Computed values

Calculations on RuCuZn2 in P4/mmm, tetragonal with RPA@r2SCAN yield a configurational energy (Fm-3m ordering taken as zero) of 18.65 meV per atom.